Computed values

crystal; symmetry; method; result
monoclinic Cd6TeSSe4; No. 8; MACE-MPA-0 (machine-learned potential); unit cell volume (24 atoms) 734.1 Å³
zinc-blende aluminum phosphide; -; r²SCAN; "unit cell volume 163.9 Å³; number of atoms in the cell 8"